Computed values

Task: estimate the SevenNet-0 (machine-learned potential) result for barium magnesium nitride (BaMg2N2) in #164.
Answer: conventional cell volume 80.75 Å³, number of formula units Z 1 and volume per atom 16.15 Å³

Task: estimate the DFT-r2SCAN result for ScRhZn2 intermetallic in #59.
Answer: volume of the unit cell 121.8 Å³ and number of formula units Z 2

Q: What does DFT-PBEsol give for HfRuIr6 intermetallic in #123?
A: The conventional cell volume is 116.3 Å³ and the number of formula units Z is 1.

Q: What does DFT-r2SCAN give for fluorite-type PtSn2 in Fm-3m?
A: The volume of the unit cell (12 atoms) is 272.7 Å³.

Q: What does r²SCAN+rVV10 give for AgSbTe in #13?
A: The unit cell volume is 366.5 Å³ and the number of atoms in the cell is 12.

Q: What does DFT-r2SCAN give for ThCuTl intermetallic in #186?
A: The unit cell volume is 142.6 Å³ and the number of atoms in the cell is 6.

Q: What does DFT-PBE give for titanium molybdenum silicide (TiMoSi4) in #22?
A: The volume of the conventional unit cell (24 atoms) is 333.5 Å³.

Q: What does DFT-r2SCAN give for zinc cadmium oxide (ZnCd3O4) in #215?
A: The unit cell volume is 121.6 Å³ and the number of formula units Z is 1.